Computed values

Eu3Pd4P4 (Pmmm) by r2SCAN → Fermi-level density of states 0.74 per eV per atom